Hf₄AlC₂P (space group No. 187) / r2SCAN / unit cell volume: 127.0 Å³ / number of formula units Z: 1
wurtzite aluminum antimonide / r2SCAN / unit cell volume: 117.7 Å³ / number of formula units Z: 2